Computed values

MnSe (space group Amm2, no. 38)
functional: DFT (r2SCAN)
electrons per atom (filled shells, Mn 3d): 5.4
band centre from the valence band top (filled shells, Mn 3d): -3.18 eV
electrons per atom (filled shells, Se 4p): 5.0
band centre from the valence band top (filled shells, Se 4p): -3.11 eV

Ni2HgF6 (space group P-31m, no. 162)
functional: hybrid DFT (HSE06)
computed least direct gap: 3.78 eV
computed band gap with spin-orbit coupling: 3.64 eV